Calculated properties

## Y<sub>3</sub>Ir<sub>2</sub>PtIn<sub>2</sub>Sn (space group Amm2), 193Ir Mössbauer spectrum
r²SCAN results
isomer shift against Ir metal (Ir): 1.05 mm/s